With r2SCAN meta-GGA, we obtain for Zr₂NiAl₃ (space group P6₃/mmc) an absorption cross section per unit volume of a small sphere in water from 400 to 700 nm of 14 μm²/μm³ and an absorption cross section per unit volume of a small sphere in water from 700 to 1350 nm of 5.4 μm²/μm³.

Calculations on Sc2RuPt (space group P4/mmm) with r2SCAN meta-GGA yield an absorption cross section per unit volume of a small sphere in water from 400 to 700 nm of 18 μm²/μm³ and an absorption cross section per unit volume of a small sphere in water from 700 to 1350 nm of 5.4 μm²/μm³.

Calculations on Zr₇In₃N₂ (space group Cmmm) with r2SCAN meta-GGA yield an absorption cross section per unit volume of a small sphere in water from 400 to 700 nm of 12 μm²/μm³ and an absorption cross section per unit volume of a small sphere in water from 700 to 1350 nm of 5.1 μm²/μm³.

With r2SCAN meta-GGA, we obtain for Ho₆Ni₂Ga (space group Immm) an absorption cross section per unit volume of a small sphere in water from 400 to 700 nm of 18 μm²/μm³ and an absorption cross section per unit volume of a small sphere in water from 700 to 1350 nm of 5.0 μm²/μm³.

With r2SCAN meta-GGA, we obtain for SrPd₃Ga₄ (space group P4/mmm) an absorption cross section per unit volume of a small sphere in water from 400 to 700 nm of 26 μm²/μm³ and an absorption cross section per unit volume of a small sphere in water from 700 to 1350 nm of 3.4 μm²/μm³.

Calculations on La3Pt2Cu4 (space group C2/m) with r2SCAN meta-GGA yield an absorption cross section per unit volume of a small sphere in water from 400 to 700 nm of 18 μm²/μm³ and an absorption cross section per unit volume of a small sphere in water from 700 to 1350 nm of 6.5 μm²/μm³.

Calculations on PtGaAl₄ (space group I4₁/amd) with r2SCAN meta-GGA yield an absorption cross section per unit volume of a small sphere in water from 400 to 700 nm of 7.8 μm²/μm³ and an absorption cross section per unit volume of a small sphere in water from 700 to 1350 nm of 9.7 μm²/μm³.

Calculations on Ni₂Zn₃Si (space group Fd3̄m) with r2SCAN meta-GGA yield an absorption cross section per unit volume of a small sphere in water from 400 to 700 nm of 13 μm²/μm³ and an absorption cross section per unit volume of a small sphere in water from 700 to 1350 nm of 5.1 μm²/μm³.